At the r2SCAN level, Sn2S3Se [Ima2] (under biaxial strain of -3% in the (001) plane, other dimensions fixed) shows an average nearest-neighbor distance of 2.569 Å, a minimum first-shell coordination distance d_min of S of 2.550 Å and a longest S–neighbour distance in the first coordination sphere of 2.580 Å.
According to PBEsol, a (010) film of La6Ag5Al (about 8 Å thick ({110} on the underlying cubic axes), with Au for the outermost Ag) has an average nearest-neighbor distance of 3.118 Å, a thickness between the outermost atoms of 5.287 Å and a distance from a substituted site to the nearest host atom in the film of 2.996 Å.
At the r2SCAN level, VPt3Zn2 [P4/mmm] (under biaxial strain of +1.6% in the (001) plane, other dimensions fixed) shows an average nearest-neighbor distance of 2.691 Å, a minimum first-shell coordination distance d_min of Pt of 2.689 Å and a longest Pt–neighbour distance in the first coordination sphere of 2.830 Å.
At the r2SCAN level, zinc hexafluorotitanate [Fm-3m] (under biaxial strain of +3% in the (001) plane, other dimensions fixed) shows an average nearest-neighbor distance of 1.900 Å, a minimum first-shell coordination distance d_min of F of 1.886 Å and a longest F–neighbour distance in the first coordination sphere of 2.106 Å.
According to PBEsol, a (11-20)-oriented BaAuSn surface [P-6m2] (9.8 Å slab) has an average nearest-neighbor distance of 2.947 Å, a slab thickness d between the centres of the outermost atoms of 7.700 Å and a minimum nearest-neighbour distance of 2.717 Å.
According to r2SCAN, the (010) surface of Nb4Ni [Fmmm] (8.6 Å film) has an average nearest-neighbor distance of 2.638 Å, a slab thickness d between the centres of the outermost atoms of 6.495 Å and a minimum nearest-neighbour distance of 2.508 Å.
According to r2SCAN, the (010) surface of TiMoTaC3 [C2/m] (9.3 Å film) has an average nearest-neighbor distance of 2.098 Å, a slab thickness d between the centres of the outermost atoms of 7.775 Å and a minimum nearest-neighbour distance of 2.040 Å.
According to r2SCAN, Ga4NP2As [P3m1] (in the Al4NP2As lattice) has an average nearest-neighbor distance of 2.216 Å and an average distance from the Ga site to its first coordination shell of 2.280 Å.
According to r2SCAN, Ta2Ni4Al3Ga3 [I4/mmm] (in the V2Ni4Al3Ga3 lattice) has an average nearest-neighbor distance of 2.485 Å and a ⟨d⟩ from the Ta site to its 12 NNs of 2.785 Å.
According to r2SCAN, AuSi2 [Pbca] (+1.5% shear strain between [100] and [001]) has an average nearest-neighbor distance of 2.391 Å, a minimum first-shell coordination distance d_min of Au of 2.473 Å and a longest Au–neighbour distance in the first coordination sphere of 2.567 Å.
At the PBEsol level, a (010)-cut slab of Mg2BN2Br (approx. thickness 10 Å, P instead of the outermost B) shows an average nearest-neighbor distance of 1.820 Å, a thickness between the outermost atoms of 9.628 Å and a distance from a substituted site to the nearest host atom in the film of 1.601 Å.
According to r²SCAN+rVV10, Sn3Se2Te4 [P-6m2] (in the Mo3Se2Te4 lattice) has an average nearest-neighbor distance of 2.920 Å and a ⟨d⟩ from the Sn site to its 6 NNs of 2.948 Å.
At the r²SCAN+rVV10 level, VTe2 [R3m] (on the lattice of TaTe2) shows an average nearest-neighbor distance of 2.730 Å and a ⟨d⟩ from the V site to its 6 NNs of 2.730 Å.
At the r2SCAN level, SrCaNBr [P-3m1] (in the SrCaNI lattice) shows an average nearest-neighbor distance of 2.771 Å and a ⟨d⟩ from the Br site to its 6 NNs of 3.334 Å.
According to r2SCAN, Sr2Fe4GeP3 [Amm2] (+1.5% shear strain between [100] and [010]) has an average nearest-neighbor distance of 2.385 Å, a minimum first-shell coordination distance d_min of Ge of 2.305 Å and a longest Ge–neighbour distance in the first coordination sphere of 2.317 Å.
At the r2SCAN level, a (001)-oriented TiVGe surface [P4/nmm] (14.0 Å slab) shows an average nearest-neighbor distance of 2.560 Å, a slab thickness d between the centres of the outermost atoms of 11.63 Å and a minimum nearest-neighbour distance of 2.526 Å.
At the r2SCAN level, a (110)-oriented Hf5NbRh4 surface [P4/mmm] (7.0 Å slab) shows an average nearest-neighbor distance of 2.745 Å, a slab thickness d between the centres of the outermost atoms of 4.720 Å and a minimum nearest-neighbour distance of 2.643 Å.
At the r2SCAN level, RuCoNiAl3 [P4mm] (+2% biaxial strain in the (110) plane, other dimensions held) shows an average nearest-neighbor distance of 2.511 Å, a minimum first-shell coordination distance d_min of Ni of 2.508 Å and a longest Ni–neighbour distance in the first coordination sphere of 2.957 Å.
According to HSE06, Ca3WO6 [P21/c] (+2.4% biaxial strain in the (100) plane, other dimensions held) has an average nearest-neighbor distance of 2.053 Å, a minimum first-shell coordination distance d_min of Ca of 2.323 Å and a longest Ca–neighbour distance in the first coordination sphere of 2.806 Å.
According to r2SCAN, Na2CdCl4 [Cmmm] (in the Na2MgCl4 lattice) has an average nearest-neighbor distance of 2.672 Å and a ⟨d⟩ from the Cd site to its 6 NNs of 2.638 Å.
At the r2SCAN level, a (11-20)-oriented TiIrGe surface [P-6m2] (4.2 Å slab) shows an average nearest-neighbor distance of 2.529 Å, a slab thickness d between the centres of the outermost atoms of 2.791 Å and a minimum nearest-neighbour distance of 2.499 Å.
According to r2SCAN, the (001) surface of MoNiSi [Pnma] (10.4 Å film) has an average nearest-neighbor distance of 2.350 Å, a slab thickness d between the centres of the outermost atoms of 9.211 Å and a minimum nearest-neighbour distance of 2.233 Å.
At the r2SCAN level, a (001)-oriented ZrTiSn surface [P4/nmm] (7.7 Å slab) shows an average nearest-neighbor distance of 2.848 Å, a slab thickness d between the centres of the outermost atoms of 4.583 Å and a minimum nearest-neighbour distance of 2.848 Å.
At the r2SCAN level, Hf3TiRh2 [P4mm] (-2.25% biaxial strain in the (001) plane, other dimensions held) shows an average nearest-neighbor distance of 2.740 Å, a minimum first-shell coordination distance d_min of Ti of 2.671 Å and a longest Ti–neighbour distance in the first coordination sphere of 3.493 Å.